At the r2SCAN+rVV10 level, the (1 1 4) facet of Be2SiTe4 (I-4) (remark: may be polar) shows a γ_surf of 0.67 J m⁻². According to DFT (r2SCAN), HfIn2Li2Pd2Ti (P-4m2) has an EFG Vzz (Li) of 0.00 ×10²¹ V/m², an EFG Vzz (Hf) of -1.18 ×10²¹ V/m², an EFG asymmetry parameter η at the Hf site of 0.00, a Hf quadrupolar coupling magnitude of 95.9 MHz, a max. NQR freq. (Hf) of 20.6 MHz and an EFG Vzz (Ti) of 0.34 ×10²¹ V/m². At the HSE06+SOC level, PtS8Ti3 (R-3m) shows an intrinsic σ/τ at 600 K of 0.0048 ×10¹⁸ per Ω m s and an intrinsic σ/τ at 900 K of 0.11 ×10¹⁸ per Ω m s. According to DFT-PBEsol, In2LaMg6 (P4/mmm) has a mean atomic volume of 24.5 Å³/atom. At the DFT (r2SCAN) level, the (111) surface of Ta3B2 (P4/mbm) shows a vacuum work function of 4.57 eV. At the DFT-PBEsol level, Ir2MoTa (I-4m2) (in the TaFeIr2 lattice) shows a lowest zone-centre optic mode frequency (negative when imaginary) of 142.8 1/cm. According to DFT-PBEsol, RuSiY (P4/nmm) has a lowest zone-centre optic mode frequency (negative when imaginary) of 130.6 1/cm, a phonon-limited basal-plane resistivity at room temperature of 40.82 uOhm cm, a phonon-induced electrical resistivity in the c direction at room temperature of 37.24 uOhm cm, a λ of 0.374 and an electron mean free path at room temperature of 4.119 nm. According to LDA (VWN), calcium nitride chloride (R-3m) (remark: doubtful) has a hole conductivity effective mass (directional harmonic mean) of 2.309 m0. At the r2SCAN+SOC level, conduction electrons in AlO6Sc3 (R-3) shows a S at carrier concentration 1e+18 cm⁻³ and T = 900 K of -839 uV/K, a S at carrier concentration 1e+19 cm⁻³ and T = 900 K of -640 uV/K, a S at carrier concentration 1e+20 cm⁻³ and T = 900 K of -442 uV/K and a S at carrier concentration 1e+21 cm⁻³ and T = 900 K of -249 uV/K. At the DFT (r2SCAN) level, wurtzite lithium fluoride shows a magnetic moment per atom of 0.00 μ_B/atom. According to r2SCAN+rVV10, PdCu3 (110) [Pm-3m] deposited on PbSe (110) [Fm-3m] has a minimum distance across the interface d_min of 2.41 Å. At the DFT-PBEsol level, CsSiTe3 (P-1) (remark: doubtful) shows a mean electronic dielectric constant ε∞ of 8.769 and an orientationally averaged refractive index in the long-wavelength limit of 2.961. According to DFT (r2SCAN), CaPd2Si2 (I4/mmm) has a spectral reflectance R(λ) at 450 nm of 44 %, a spectral reflectance R(λ) at 550 nm of 57 %, a spectral reflectance R(λ) at 633 nm of 67 % and a spectral reflectance R(λ) at 650 nm of 66 %. According to DFT (r2SCAN), Au2Cu4Ga (Cmmm) has a NN Cu–Cu separation of 2.51 Å, a first-neighbor distance r(Cu–Ga) of 2.54 Å and a first-neighbor distance r(Cu–Au) of 2.61 Å. At the r2SCAN+rVV10 level, AgBaNdSeTe2 (Cmcm) shows an EFG Vzz (Te) of 14.2 ×10²¹ V/m², an EFG asymmetry parameter η at the Te site of 0.01, an EFG Vzz (Se) of 9.30 ×10²¹ V/m² and an EFG asymmetry parameter η at the Se site of 1. At the PET-MAD-S 1.6+D3(BJ) (machine-learned potential) level, AlAsGaP (R3m) shows a lowest zone-centre optic mode frequency (negative when imaginary) of 73.79 1/cm. At the DFT (r2SCAN) level, Nd3InC (Pm-3m) shows a ΔEf of -0.47 eV/atom. According to DFT (r2SCAN), Sc2Bi2TeSe (P4mm) (+1% biaxial strain in the (100) plane) has a mean atomic volume of 26.5 Å³/atom. According to r2SCAN with HSE06 band edges, a vacant Ti site in lithium niobate-type magnesium metatitanate (remark: further charges may be stable) has a ZPL energy for hole capture by the -1 charge state of 2.58 eV, a structural relaxation energy after a defect of charge -1 captures a hole of 1.88 eV, a mean phonon energy of the q → q + 1 hole-capture transition with q = -1 of 37 meV, a Huang–Rhys factor S (lower bound, hole capture, q = -1) of 50.5 and a ΔEb (classical, nonradiative hole capture, q = -1) of 0.07 eV. According to r2SCAN shifted to the HSE06 gap, F5LiTc (C2/c) has a refractive index (589 nm, 9° from c) of 1.57, a refractive index n along [010] at λ = 589 nm of 1.58 and a refractive index at 589 nm nearly parallel to a* of 1.58. According to DFT (r2SCAN), GeNiY (P6_3/mmc) (in the LaNiGe lattice) has an average DOS within approximately ±0.2 eV of the Fermi level of 0.874 states/eV per atom, an electron spin polarization in an energy window around EF of -8.44 % and a maximum atom-resolved spin moment of 0.062 μB. According to DFT (r2SCAN), the (133) surface of Hf2Si (Fddd) has a vacuum work function of 3.83 eV. At the r2SCAN+rVV10 level, TmTl (100) [Pm-3m] deposited on AcOBr (001) [P4/nmm] (remark: this method failed a lab check: work of separation) shows an interface separation energy of 0.56 J m⁻². According to r2SCAN+rVV10, Br4CsRe (Pbca) has an elastic tensor component C44 of 3.2 GPa, an elastic tensor component C55 of 6.1 GPa and an elastic tensor component C66 of 10.8 GPa.